Calculations on Ba3In3Sn8 (No. 71) with r2SCAN yield a states at the Fermi level per eV per atom of its element (Ba 5d) of 0.31, a states at the Fermi level per eV per atom of its element (In 5s) of 0.11, a states at the Fermi level per eV per atom of its element (In 5p) of 0.22, a states at the Fermi level per eV per atom of its element (Sn 5s) of 0.068 and a states at the Fermi level per eV per atom of its element (Sn 5p) of 0.31.
Calculations on SrCa3Rh (Pm) with r2SCAN yield a states at the Fermi level per eV per atom of its element (Sr 4d) of 0.62, a states at the Fermi level per eV per atom of its element (Ca 3d) of 0.37 and a states at the Fermi level per eV per atom of its element (Rh 4d) of 0.21.
Calculations on InHfTe2 (No. 164) with r2SCAN+rVV10 yield a states at the Fermi level per eV per atom of its element (In 5s) of 0.044, a states at the Fermi level per eV per atom of its element (In 5p) of 0.36, a states at the Fermi level per eV per atom of its element (Hf 5d) of 0.81, a states at the Fermi level per eV per atom of its element (Te 5s) of 0.014 and a states at the Fermi level per eV per atom of its element (Te 5p) of 0.077.
Calculations on MgRh4Zn2Al (No. 123) with r2SCAN yield a states at the Fermi level per eV per atom of its element (Rh 4d) of 0.51, a states at the Fermi level per eV per atom of its element (Zn 3d) of 0.019 and a states at the Fermi level per eV per atom of its element (Al 3p) of 0.21.
With r2SCAN, we obtain for SrPtZn (No. 129) a states at the Fermi level per eV per atom of its element (Sr 4d) of 0.19, a states at the Fermi level per eV per atom of its element (Pt 5d) of 0.11 and a states at the Fermi level per eV per atom of its element (Zn 3d) of 0.002.
Calculations on YGaSi (No. 109) with r2SCAN yield a states at the Fermi level per eV per atom of its element (Y 4d) of 0.23, a states at the Fermi level per eV per atom of its element (Ga 4s) of 0.025, a states at the Fermi level per eV per atom of its element (Ga 4p) of 0.078 and a states at the Fermi level per eV per atom of its element (Si 3p) of 0.069.
Calculations on MgFeGa4 (No. 51) with r2SCAN yield a states at the Fermi level per eV per atom of its element (Fe 3d) of 0.58, a states at the Fermi level per eV per atom of its element (Ga 4s) of 0.030 and a states at the Fermi level per eV per atom of its element (Ga 4p) of 0.16.
Calculations on Hf2Sb (No. 139) with r2SCAN yield a states at the Fermi level per eV per atom of its element (Hf 5d) of 0.64, a states at the Fermi level per eV per atom of its element (Sb 5s) of 0.028 and a states at the Fermi level per eV per atom of its element (Sb 5p) of 0.042.
With r2SCAN, we obtain for La6RuIr (No. 148) a states at the Fermi level per eV per atom of its element (La 5d) of 0.90, a states at the Fermi level per eV per atom of its element (La 4f) of 0.081, a states at the Fermi level per eV per atom of its element (Ru 4d) of 0.22 and a states at the Fermi level per eV per atom of its element (Ir 5d) of 0.13.
With r2SCAN+rVV10, we obtain for Cs3PbCe3Te8 (No. 166) a states at the Fermi level per eV per atom of its element (Pb 6s) of 0.044, a states at the Fermi level per eV per atom of its element (Pb 6p) of 0.001, a states at the Fermi level per eV per atom of its element (Ce 5d) of 0.012, a states at the Fermi level per eV per atom of its element (Ce 4f) of 3.73, a states at the Fermi level per eV per atom of its element (Te 5s) of 0.00 and a states at the Fermi level per eV per atom of its element (Te 5p) of 0.034.
Calculations on GdRuB2 (No. 62) with r2SCAN yield a states at the Fermi level per eV per atom of its element (Gd 5d) of 0.42, a states at the Fermi level per eV per atom of its element (Gd 4f) of 0.049, a states at the Fermi level per eV per atom of its element (Ru 4d) of 1.07 and a states at the Fermi level per eV per atom of its element (B 2p) of 0.29.
Calculations on WFe2Ir (No. 119) with r2SCAN yield a states at the Fermi level per eV per atom of its element (W 5d) of 0.58, a states at the Fermi level per eV per atom of its element (Fe 3d) of 0.80 and a states at the Fermi level per eV per atom of its element (Ir 5d) of 0.44.